Calculated properties

1. IrCoPtAl (P4mm): PBEsol unit-cell volume 53.28 Å³, number of atoms in the cell 4, volume per atom 13.32 Å³